Calculated properties

According to PBEsol, monoclinic strontium metavanadate (SrV2O6) (No. 12) (remark: without LO-TO splitting) has an ω_max(Γ) of 906 cm⁻¹. At the r2SCAN+rVV10 level, TlNdP2S7 (P21/c) shows an elastic stiffness constant C44 of 14.9 GPa, an elastic stiffness constant C55 of 15.9 GPa, an elastic stiffness constant C66 of 9.1 GPa, an elastic stiffness constant C15 of -0.6 GPa, an elastic stiffness constant C25 of 1.6 GPa and an elastic stiffness constant C35 of -0.6 GPa. At the r2SCAN+rVV10 level, LaS(100) grown on CaSe(100) shows a minimum interfacial distance of 2.87 angstrom and an interface dipole barrier of -0.587 eV. At the r2SCAN+rVV10 level, GdICl2 (C2/m) shows a hole eff. mass (18° from [101]) of 2.4 m0, a hole eff. mass (14° from [10−1]) of 7.7 m0 and a b-axis hole effective mass of 13 m0. According to r2SCAN, tetragonal Ga5Co4Ti (No. 123) has a mean atomic volume of 12 Å^3/atom. At the r2SCAN level, tetragonal Ni2ZrSi2 (No. 139) shows a density of states at the Fermi level of 0.51 per eV per atom. At the B3LYP level, Cd4P2I3 (Pbca) shows a formation enthalpy of -0.5 eV atom⁻¹. At the r2SCAN+SOC level, negative charge carriers (e⁻) in trigonal FeSn2C6N6 (No. 147) shows a Seebeck coefficient at 600 K and a carrier concentration of 1e+18 cm⁻³ of -774 μV/K, a Seebeck coefficient at 600 K and a carrier concentration of 1e+19 cm⁻³ of -576 μV/K, a Seebeck coefficient at 600 K and a carrier concentration of 1e+20 cm⁻³ of -378 μV/K and a Seebeck coefficient at 600 K and a carrier concentration of 1e+21 cm⁻³ of -186 μV/K. At the r2SCAN level, tetragonal Hf4N5(130) surface (No. 87) shows a vacuum work function of 2.6 eV. At the MACE-MPA-0 (machine-learned potential) level, orthorhombic SnAlLa2 (No. 38) shows a bulk modulus B0 of 48 GPa. According to r2SCAN, orthorhombic SnIn2TeO8 (No. 65) has a number of electrons in occupied 5p states per Sn atom of 0.9, a VBM-referenced center of mass of the occupied Sn 5p partial DOS of -3.80 eV, a number of electrons in occupied 5s states per Te atom of 0.7, a VBM-referenced center of mass of the occupied Te 5s partial DOS of -9.71 eV, a number of electrons in occupied 5p states per Te atom of 1.3 and a VBM-referenced center of mass of the occupied Te 5p partial DOS of -5.51 eV. At the r2SCAN level, orthorhombic AlPd2Ba2 (No. 43) shows a G of 14.0 GPa, a Young's modulus of 37.8 GPa, a Poisson's coefficient ν of 0.35, a density of 6.25 g/cm3, a B of 40.5 GPa and an A^U of 1.1. According to r2SCAN, monoclinic Pb3O3H2I2 (No. 12) has a bulk modulus B0 of 16 GPa. According to r2SCAN+U, triclinic VSc2FeO6 (No. 1) has a highest phonon frequency ω_max of 742 cm⁻¹, a highest zone-centre LO frequency of 742 cm⁻¹, a DOS-weighted average phonon frequency ωav of 363 cm⁻¹, a Debye temperature θD from the average phonon frequency of 696 K, a largest gap in the vibrational density of states (VDOS) of 0 cm⁻¹ and a vibrational zero-point energy of 67.4 meV per atom. At the r2SCAN level, trigonal Ti3C2N (No. 164) shows a G of 212 GPa and a Young's modulus of 507 GPa. At the MACE-MPA-0 (machine-learned potential) level, monoclinic GeSiC (No. 8) (remark: doubtful: it relaxed to a cell whose proportions differ from the given one's by over 8%) shows a softest optical mode frequency at q = 0 (negative if unstable) of 113.6 cm⁻¹. At the r2SCAN shifted to the HSE06 gap level, monoclinic Ti2SrO5 (No. 5) shows a zero-frequency electronic refractive index of 2.13, an electronic part of the relative permittivity (εel) of 4.52, a refractive index n (λ = 589 nm) of 2.19, a birefringence in the long-wavelength limit of 0.025, a double refraction for 589 nm light of 0.035 and an Abbe's number of 25. According to r2SCAN, pyrochlore Tc2Nd2O7 has an effective mass of electrons of 2.50 m0. According to r2SCAN, TiNi3Al2 (P4/mmm) has a λ at the reflectance dip of 630 nm and a reflectance at the dip of 36 %. At the r2SCAN level, TiTaN2 (P-6m2) shows a density of 10.35 g/cm3, a cohesive energy of 7.04 eV atom⁻¹ and a total density of states (TDOS) at EF of 0.242 per eV per atom. According to r2SCAN, monoclinic Zn2Hg2Se3Te (No. 8) (biaxially strained by -1.2% in the (001) plane) has a softest optical mode frequency at q = 0 (negative if unstable) of 17.71 cm⁻¹. According to PET-OMat-S (machine-learned potential), monoclinic SnCu2MgTe3Se (No. 8) has a softest optical mode frequency at q = 0 (negative if unstable) of 46.09 cm⁻¹. According to PET-OMat-S (machine-learned potential), rhombohedral BiYMg2O6 (No. 146) has a c44 of 66.86 GPa, a νH of 0.274, a speed of sound (longitudinal, polycrystalline) of 6.017 km s⁻¹, a vt (polycrystal) of 3.358 km s⁻¹ and a θD^el of 477.7 K. At the r2SCAN+U level, tetragonal Ge2VO6 (No. 136) shows a largest atom-resolved magnetic moment of 0.82 μ_B, a volume magnetization μ0M of 0.00 T and an energy gain of the FM state over the most stable alternative spin configuration of -8 meV per magnetic atom.